Simulation summary

According to r2SCAN+D3, amorphous As19Ga10Ge7Se55S9 (remark: a learned potential made the glass) has a formation energy of -0.202 eV/atom. At the r2SCAN+rVV10 level, tetragonal KCeCuTe4 in No. 129 shows a states at the Fermi level per eV per atom of its element (Ce 5d) of 0.034, a states at the Fermi level per eV per atom of its element (Ce 4f) of 0.43, a states at the Fermi level per eV per atom of its element (Cu 3d) of 0.40, a states at the Fermi level per eV per atom of its element (Te 5s) of 0.013 and a states at the Fermi level per eV per atom of its element (Te 5p) of 0.33. At the r2SCAN+rVV10 level, orthorhombic NdRhO3(011) with a wurtzite-derived Mg2PN3(100) overlayer shows a work of separation of 2.55 J/m², a shortest distance across of 1.97 Å and an interface dipole of -1.03 eV. According to SevenNet-l3i5 (machine-learned potential), rhombohedral LiScTi2O6 in No. 146 (remark: without LO-TO splitting) has a highest zone-center phonon frequency of 765 cm-1. At the r2SCAN meta-GGA level, La4Cu6MnS10 in P-1 (at 300 K) shows a frequency below which heat is carried in 100 nm grains (50%) of 38 cm-1 and a frequency below which heat is carried in 100 nm grains (90%) of 114 cm-1. At the r2SCAN+rVV10 with HSE06 band edges level, a S monovacancy in alpha-NaFeO2-type KBiS2 (remark: further charges may be stable) shows a transition level above valence band (+2/0) of 1.41 eV and a transition level below conduction band (+2/0) of 0.73 eV. According to r2SCAN+rVV10, triclinic Na2AgPbCl8 in No. 2 has an electron mass (at 2° from [1−10]) of 14 m_e and an electron mass (at 18° from the normal to the ab plane) of 35 m_e. At the r2SCAN+rVV10 level, a (10-11)-oriented surface of rhombohedral La8IrSe4S3 in No. 166 (terminated by La (out of 4 La), with SeS2 (out of Se2S2) and 4 La beneath) shows a work function of 1.88 eV. According to r2SCAN+rVV10 with HSE06 band edges, O on S's site in HfS3 in P21/m (site 2e at 0.74 0.25 0.45, in the growth that favours it most) has a formation energy with Fermi level at valence band top (charge 0) of 1.34 eV. In experiments on undoped ZnO (adamantine, P63mc), the band gap is 3.3 eV (300 K). According to v2-sregTM, Pt replacing Zn in rock-salt ZnO (1/27 substitution) (remark: doubtful) has a calculated widest gap near the Fermi level of 0.395 eV. At the HSE06 hybrid DFT level, orthorhombic MgCd2Se2S in No. 36 shows a volume of 26.8 Å³/atom. According to GGA-PBEsol, orthorhombic In4HgTe3 in No. 69 (remark: doubtful) has an energy relative to the P2/c order of 47.20 meV/atom.